First-principles data

When half-Heusler TiPdSn is calculated with r²SCAN, the enthalpy of formation is -0.64 eV atom⁻¹. We ran r²SCAN on ZrSi4C5 (P3m1) and found that its enthalpy of formation is -0.20 eV atom⁻¹.